Computed values

DFT-PBE gives Co₂ZrSi₄ [Cmcm, no. 63] a net magnetic moment μ of 0.00 μB/atom.

In the lab, Sb2S3 (Pnma) shows a smallest direct gap of 1.72 eV (single crystal, direct, optical absorption). DFT-HSE06 predicts that Sb₂S₃ [C2/m, no. 12] has a calculated min. direct gap of 1.591 eV.